Task: estimate the r2SCAN meta-GGA result for the lithium aluminum carbide LiAlC (space group F4̄3m).
Answer: volume of the unit cell (Z = 4) 117.1 Å³

Q: What does DFT (PBEsol) give for PdCu₅ intermetallic (space group Cmmm)?
A: The volume of the unit cell is 142.9 Å³ and the number of formula units Z is 2.

Task: estimate the AM05 result for Ca2CuNiGe2 (space group P-4m2).
Answer: volume of the unit cell (6 atoms) 114.5 Å³

Q: What does DFT (PBE) give for the vanadium iridium antimonide VIrSb (space group Pbca)?
A: The volume of the unit cell is 433.2 Å³, the number of formula units Z is 8 and the volume per atom is 18.05 Å³.

Task: estimate the HISS result for PbZn₄SeTe₄ (space group I4/mmm).
Answer: volume of the unit cell (20 atoms) 492.9 Å³ and volume per atom 24.65 Å³

Q: What does r²SCAN+rVV10 give for CsAs₄O₆I (space group P6/mmm)?
A: The volume of the unit cell (12 atoms) is 234.1 Å³.

Q: What does DFT (PBE) give for magnesium oxide (space group F4̄3m)?
A: The volume of the unit cell is 97.81 Å³, the number of formula units Z is 4 and the volume per atom is 12.23 Å³.

Task: estimate the DFT (PBEsol) result for SnPF (space group P6̄m2).
Answer: volume of the unit cell (3 atoms) 47.92 Å³ and volume per atom 15.97 Å³

Q: What does r²SCAN-L give for D022 vanadium trialuminide?
A: The volume of the unit cell is 114.6 Å³ and the number of atoms in the cell is 8.

Q: What does r2SCAN meta-GGA give for gallogermanate iodide sodalite (Na₄Ga₃Ge₃O₁₂I)?
A: The volume of the unit cell is 794.4 Å³ and the number of atoms in the cell is 46.

Q: What does PET-MAD-S 1.6 (machine-learned potential) give for Ba₂Zn₃As₂O₂ (space group I4/mmm)?
A: The volume of the unit cell is 345.1 Å³, the number of formula units Z is 2 and the volume per atom is 19.17 Å³.

Task: estimate the r2SCAN meta-GGA result for Li2La2Pr4Ga (space group I4/mmm).
Answer: volume of the unit cell 568.4 Å³ and number of atoms in the cell 18

Q: What does PBE+D3(BJ) give for PbZnSe2 (space group R3m)?
A: The volume of the unit cell (hexagonal axes) is 337.4 Å³ and the number of formula units Z is 3.

Q: What does r2SCAN meta-GGA give for RhPt2Cu (space group Pmmm)?
A: The volume of the unit cell is 56.23 Å³ and the number of formula units Z is 1.

Task: estimate the DFT (PBE) result for In₅NSb₄ (space group R3m).
Answer: volume of the unit cell (hexagonal axes, 30 atoms) 969.7 Å³

Q: What does r2SCAN meta-GGA give for KGdTe2O8 (space group Cmcm)?
A: The volume of the unit cell (48 atoms) is 645.1 Å³.

Task: estimate the DFT (PBEsol) result for ScTi₃Pt₃AuGe₄ (space group Pmm2).
Answer: volume of the unit cell 214.7 Å³, number of atoms in the cell 12 and volume per atom 17.89 Å³

Task: estimate the HSE06 hybrid DFT result for the bismuth gallium oxide BiGaO₃ (space group Cm).
Answer: volume of the unit cell 131.8 Å³ and number of atoms in the cell 10

Task: estimate the r2SCAN meta-GGA result for TaRh₃ intermetallic (space group R3̄m).
Answer: volume of the unit cell (hexagonal axes) 173.0 Å³ and number of formula units Z 3

Q: What does DFT-LDA give for antimony trisulfide (space group P3̄m1)?
A: The volume of the unit cell is 117.6 Å³ and the number of atoms in the cell is 5.

Task: estimate the r2SCAN meta-GGA result for KV3O7 (space group Pmmn).
Answer: volume of the unit cell (Z = 2) 319.9 Å³

Task: estimate the HSE06 hybrid DFT result for the sodium gallium indium chloride NaGaIn₂Cl₆ (space group R3̄).
Answer: volume of the unit cell (hexagonal axes) 804.1 Å³ and number of formula units Z 3

Q: What does r2SCAN meta-GGA give for B₂AlN₃ (space group I4̄m2)?
A: The volume of the unit cell (Z = 2) is 87.53 Å³.

Q: What does MACE-MPA-0 (machine-learned potential) give for Cu₄Zn₂SiGeS₈ (space group Amm2)?
A: The volume of the unit cell is 601.6 Å³ and the number of formula units Z is 2.